[r2SCAN+rVV10] La5AuSe4 (Immm): density of states at the Fermi level with spin-orbit coupling = 0.65 per eV per atom
[r2SCAN] Hf2CoAl3 (P63/mmc): density of states at the Fermi level with spin-orbit coupling = 0.51 per eV per atom, atomization energy per atom with SOC = 5.10 eV atom⁻¹
[r2SCAN] Ce2YbPdPt2Sn3 (Amm2): density of states at the Fermi level with spin-orbit coupling = 1.55 per eV per atom
[r2SCAN] Ni6Pt12Cu (R-3): density of states at the Fermi level with spin-orbit coupling = 1.11 per eV per atom, atomization energy per atom with SOC = 4.98 eV atom⁻¹
[r2SCAN] BaPtCu2 (R3m): density of states at the Fermi level with spin-orbit coupling = 0.46 per eV per atom
[r2SCAN] Sr2Pd3AgSb4 (P-4m2): density of states at the Fermi level with spin-orbit coupling = 0.37 per eV per atom
[r2SCAN] La8Au2In (C2/m): density of states at the Fermi level with spin-orbit coupling = 1.05 per eV per atom
[r2SCAN] Sc4SiTe2Se (P2/m): density of states at the Fermi level with spin-orbit coupling = 0.47 per eV per atom
[r2SCAN] Y2Pt3ZnGa4 (P-4m2): density of states at the Fermi level with spin-orbit coupling = 0.51 per eV per atom
[r2SCAN] RbHgZnF6 (C2/m): density of states at the Fermi level with spin-orbit coupling = 0.28 per eV per atom
[r2SCAN] Mg5Ir (C2/m): density of states at the Fermi level with spin-orbit coupling = 0.30 per eV per atom, atomization energy per atom with SOC = 2.66 eV atom⁻¹
[r2SCAN] Ba3Pt3Zn2 (Cmcm): density of states at the Fermi level with spin-orbit coupling = 0.49 per eV per atom
[r2SCAN] SrScTiPt2 (I-4m2): density of states at the Fermi level with spin-orbit coupling = 0.68 per eV per atom
[r2SCAN+rVV10] Bi4As3 (R-3m): density of states at the Fermi level with spin-orbit coupling = 0.54 per eV per atom
[r2SCAN] Pt5Be4Zn (P4/mmm): density of states at the Fermi level with spin-orbit coupling = 0.15 per eV per atom, atomization energy per atom with SOC = 4.97 eV atom⁻¹
[r2SCAN] SnAs3 (Pmm2): density of states at the Fermi level with spin-orbit coupling = 0.33 per eV per atom
[r2SCAN] Hf3Ir2Au3 (P-62m): density of states at the Fermi level with spin-orbit coupling = 0.48 per eV per atom
[r2SCAN] Mg4Pt7Ge6 (Im-3m): density of states at the Fermi level with spin-orbit coupling = 0.22 per eV per atom
[r2SCAN] SrMg4Sn2 (P42/mnm): density of states at the Fermi level with spin-orbit coupling = 0.38 per eV per atom
[r2SCAN] Sc6GeP2Te3 (C2/m): density of states at the Fermi level with spin-orbit coupling = 0.39 per eV per atom
[r2SCAN] URh2Ge2 (P4/nmm): density of states at the Fermi level with spin-orbit coupling = 0.77 per eV per atom
[r2SCAN] Ta4AuC2P (P-6m2): density of states at the Fermi level with spin-orbit coupling = 0.36 per eV per atom
[r2SCAN+rVV10] Ca3Sb4 (Cmcm): density of states at the Fermi level with spin-orbit coupling = 0.40 per eV per atom
[r2SCAN] PtAu2Sn2Bi2 (C2/m): density of states at the Fermi level with spin-orbit coupling = 0.35 per eV per atom
[r2SCAN] Ti3TaIr12 (P4/mmm): density of states at the Fermi level with spin-orbit coupling = 0.56 per eV per atom, atomization energy per atom with SOC = 6.91 eV atom⁻¹
[r2SCAN+rVV10] K4Tl3Br8 (C2/m): density of states at the Fermi level with spin-orbit coupling = 0.50 per eV per atom
[r2SCAN] SrAu2Sn2 (I4/mmm): density of states at the Fermi level with spin-orbit coupling = 0.41 per eV per atom
[r2SCAN+U+rVV10] NaPb2MnBr8 (P2/m): density of states at the Fermi level with spin-orbit coupling = 0.31 per eV per atom
[r2SCAN] Sc6BiP2Te3 (C2/m): density of states at the Fermi level with spin-orbit coupling = 0.34 per eV per atom
[r2SCAN] TaAu3 (P4/mmm): density of states at the Fermi level with spin-orbit coupling = 0.54 per eV per atom
[r2SCAN] Y2RuAu (P4/mmm): density of states at the Fermi level with spin-orbit coupling = 0.52 per eV per atom
[r2SCAN] ScPdSn (P-62c): density of states at the Fermi level with spin-orbit coupling = 0.33 per eV per atom